DFT results

[r2SCAN + SOC] SbI3Cl8 in P-1: r²SCAN energy gap with spin-orbit interaction = 1.35 eV
[r2SCAN + SOC] KAuThSe3 in Cmcm: r²SCAN energy gap with spin-orbit interaction = 1.90 eV
[r2SCAN + SOC] C16H9N3O2 in Cc: r²SCAN energy gap with spin-orbit interaction = 2.25 eV
[r2SCAN + SOC] Ba3As2S8 in R-3m: r²SCAN energy gap with spin-orbit interaction = 1.27 eV
[r2SCAN + SOC] RbF·H2O in Pnma: r²SCAN energy gap with spin-orbit interaction = 6.30 eV
[r2SCAN + SOC] barium nitridoborate in Immm: r²SCAN energy gap with spin-orbit interaction = 1.79 eV
[r2SCAN + SOC] HgZnCl2 in I4/mcm: r²SCAN energy gap with spin-orbit interaction = 0.67 eV
[r2SCAN + SOC] C4H6CaN6O8P2 in P21/c: r²SCAN energy gap with spin-orbit interaction = 5.45 eV
[r2SCAN + SOC] Tl3ThF7 in Cm: r²SCAN energy gap with spin-orbit interaction = 4.35 eV
[r2SCAN + SOC] kesterite Ag2ZnSnTe4: r²SCAN energy gap with spin-orbit interaction = 0.27 eV
[r2SCAN + SOC] Ca2CeS4 in Pbam: r²SCAN energy gap with spin-orbit interaction = 1.20 eV
[r2SCAN + SOC] BaHgBr4 in I41/a: r²SCAN energy gap with spin-orbit interaction = 2.65 eV
[r2SCAN + SOC] C6H4LiNO3 in C2/c: r²SCAN energy gap with spin-orbit interaction = 3.04 eV